formula & space group & theory & result \\
\hline
PbSbO$_2$Br & Cmcm & DFT (r2SCAN) & m$_h$* along b 1.7 mₑ; hole effective mass along c 1.9 mₑ; m$_h$* along a 1.9 mₑ \\
CmOAt & P4/nmm & r²SCAN+rVV10 & m$_h$ (∥ ab) 0.51 mₑ; hole effective mass along c 8.6 mₑ \\
Na4PdGeO6 & C2 & DFT (r2SCAN) & hole eff. mass (7° from a) 5.2 mₑ; m$_h$* along b 5.5 mₑ; m$_h$* (7° from c*) 12 mₑ \\
CrZrTaO$_6$ & P4$_2$nm & r²SCAN+U & m$_h$ (∥ ab) 5.8 mₑ; hole effective mass along c 12 mₑ \\
HoCuW$_2$O$_8$ & P2/c & DFT (r2SCAN) & hole effective mass at 10° from the c axis 1.6 mₑ; hole effective mass m$_h$* at 10° from the (100) normal 4.1 mₑ; m$_h$* along b 11 mₑ \\
C$_{13}$H$_{10}$N$_2$O$_6$S & P$\bar{1}$ & r²SCAN+rVV10 & effective mass of holes at an angle of 15° to [1$\bar{1}$0] 26 mₑ; hole effective mass at 17° from the c axis 36 mₑ \\
NaSrBiO$_3$ & P2$_1$/m & DFT (r2SCAN) & m$_h$* along b 1.4 mₑ; hole effective mass m$_h$* at 8° from the (100) normal 3.7 mₑ; hole effective mass at 8° from the c axis 15 mₑ \\
Ac4N2Te2S & C2/m & r²SCAN+rVV10 & hole effective mass m$_h$* at 2° from the (100) normal 0.33 mₑ; hole effective mass at 2° from the c axis 0.97 mₑ; m$_h$* along b 4.4 mₑ \\
NaMnCrF6 & P321 & r²SCAN+U & hole effective mass along c 7.7 mₑ \\
Na$_3$MoF$_7$ & Cm & r²SCAN+U & m$_h$* along b 22 mₑ; hole effective mass at 15° from the c axis 25 mₑ \\
BaSrZr$_2$O$_6$ & Cmmm & DFT (r2SCAN) & hole effective mass along c 1.4 mₑ; m$_h$* along b 1.9 mₑ; m$_h$* along a 4.4 mₑ \\
MgZrTeO$_6$ & P$\bar{3}$1c & DFT (r2SCAN) & m$_h$ (∥ ab) 8.9 mₑ; hole effective mass along c 1.7 mₑ \\
RbCuICl$_6$ & C2 & r²SCAN+rVV10 & hole mass m$_h$ (⊥ to that direction) 11 mₑ \\
Mn(SO4)2 & R3 & r²SCAN+U & m$_h$ (∥ ab) 35 mₑ; hole effective mass along c 22 mₑ \\
LiUVO6 & P-1 & DFT (r2SCAN) & effective mass of holes at an angle of 24° to [11$\bar{1}$] 2.7 mₑ; effective mass of holes at an angle of 17° to [1$\bar{1}$0] 3.1 mₑ; effective mass of holes at an angle of 2° to [011] 7.2 mₑ \\
Cs$_2$Pt(SeO$_3$)$_2$ & C2/m & DFT (r2SCAN) & m$_h$* along b 3.2 mₑ \\
Ag$_2$Cu(NO$_3$)$_4$ & P$\bar{1}$ & DFT (r2SCAN) & effective mass of holes at an angle of 5° to [11$\bar{1}$] 2.8 mₑ; effective mass of holes at an angle of 16° to [1$\bar{1}$1] 3.7 mₑ; effective mass of holes at an angle of 7° to [011] 26 mₑ \\
Fe$_3$IBr$_7$ & P1 & r²SCAN+U+rVV10 & effective mass of holes at an angle of 4° to [01$\bar{1}$] 0.82 mₑ; effective mass of holes at an angle of 10° to [111] 6.5 mₑ; hole effective mass m$_h$* at 17° from the (100) normal 20 mₑ \\
Na4Ca2SnP4 & Cc & r²SCAN+rVV10 & m$_h$* (7° from c*) 0.27 mₑ; m$_h$* along b 1.4 mₑ; hole eff. mass (7° from a) 1.6 mₑ \\
PuBO3 & P21/m & DFT (r2SCAN) & m$_h$* along b 8.4 mₑ; hole effective mass along c 42 mₑ \\
Zn$_2$IrBr$_8$ & C2/m & r²SCAN+rVV10 & hole effective mass along c 1.9 mₑ; m$_h$* along b 4.2 mₑ; m$_h$* along a 8.2 mₑ \\
beta-SbBr$_3$ & - & r²SCAN+rVV10 & hole effective mass along c 1.4 mₑ; m$_h$* along b 1.5 mₑ; m$_h$* along a 4.8 mₑ \\
KAuO & I4/mmm & DFT (r2SCAN) & m$_h$ (∥ ab) 8.6 mₑ; hole effective mass along c 2.9 mₑ \\
CuAuCl$_4$ & C2/c & r²SCAN+rVV10 & hole effective mass m$_h$* at 9° from the (100) normal 2.6 mₑ; m$_h$* along b 6.2 mₑ; hole effective mass at 9° from the c axis 7.0 mₑ \\